First-principles data

- CsRb2PuF6 (P21/c): r2SCAN bulk modulus B 25 GPa
- AlGaAs (Al content 31.25%)/Ge heterojunction, pseudomorphic on GaAs0.625P0.375(110): HSE06 with spin–orbit coupling barrier height for holes going from the first layer to the second layer -0.799 eV, calculated bandgap of the first layer 1.72 eV, calculated bandgap of the second layer 0.607 eV
- amorphous O45.45Si36.36N18.18, substitutional fluorine on the oxygen site (F_O), averaged over sites: HSE06 (remark: this method failed its lab check in oxides; a learned potential made the glass; HSE06 spreads holes too much in silica) (0/−1) level relative to the valence band maximum 3.68 eV, (0/−1) level's depth below the conduction band minimum 1.77 eV
- Ba2WO3F4 (Cc): r2SCAN elastic stiffness constant C46 2.3 GPa
- Tl3Ce2VSe6 (C2/m): r2SCAN+rVV10 partial DOS of Tl 6s states at E_F per eV and Tl atom 0.026, partial DOS of Tl 6p states at E_F per eV and Tl atom 0.021, partial DOS of Ce 5d states at E_F per eV and Ce atom 0.051, partial DOS of Ce 4f states at E_F per eV and Ce atom 4.88, partial DOS of V 3d states at E_F per eV and V atom 2.06, partial DOS of Se 4p states at E_F per eV and Se atom 0.071
- Eu3Dy2Si3 (Fmm2): r2SCAN cell volume per atom 26.2 A^3/atom
- amorphous Si60B40 oxynitride with 39% N: r2SCAN (remark: a learned potential made the glass) ε(0) 4.877
- VMgGe (P4/nmm): vdW-DF3-opt1 cell volume per atom 16.3 A^3/atom